Within r2SCAN, SrMgHfPt2 [F222] is found to have a cell volume V (20 atoms) of 449.5 Å³.